First-principles data

GaSi2P (I-42d) by HSE06 → cell volume (16 atoms) 319.9 Å³